Calculated properties

Compound; Symmetry; Case; Method; Result
tetragonal BeSiSb2; I-42d, No. 122; -; r2SCAN+rVV10; electron effective mass m* 0.37 m_e
YScS; P3m1; -; DFT-r2SCAN; "Drude plasma energy ħΩ_p 1.76 eV; Fermi velocity vF (rms) 2.29 ×10⁵ m/s; λ × ρ0 37.7 ×10⁻¹⁶ Ω m²; minimum plasma frequency 1.10 eV; ħω_p (max) 2.01 eV; resistivity–mean free path product along the best axis 28.9 ×10⁻¹⁶ Ω m²"
monoclinic NaCrHfS4; P2/m, No. 10; -; DFT-r2SCAN; "E_hull 0.0 meV atom⁻¹; energy of cohesion 4.76 eV per atom; ρ 4.18 g cm⁻³; formation energy with SOC -1.513 eV per atom"
Co2Zn2Ge; P-3m1; -1.6% uniaxial strain along [11-20]; DFT-PBEsol; minimum optical phonon frequency ω_min at the Γ point (imaginary modes negative) 119.1 cm-1
tetragonal Ti3Pd5; P4/mmm, No. 123; -; MEAM (force field); average volume per atom 15.2 Å^3/atom
orthorhombic ordered Hg0.75Cd0.25Te(110); Pmn21, No. 31; top layer HgTe, then HgTe, HgTe and CdTe; r2SCAN+rVV10; "surface relaxation Δz of the outer Hg atoms (relative to the slab center, outward positive) -0.72 Å; surface relaxation Δz of the outer Te atoms (relative to the slab center, outward positive) 0.15 Å"
perovskite-type YRh3B; Pm-3m; (210) surface; DFT-r2SCAN; γ_surf 2.36 J/m^2
monoclinic MgBe3O4; Cm, No. 8; -; DFT-r2SCAN; "GH 90.82 GPa; Hill-averaged Young's modulus 234.2 GPa; max. Γ phonon freq. (computed cell) 879.8 cm-1; mixing enthalpy with respect to P63mc BeO and P63mc MgO 138.1 meV atom⁻¹; Poisson's ratio (Hill) 0.289; polycrystalline longitudinal sound velocity 10.17 km s⁻¹"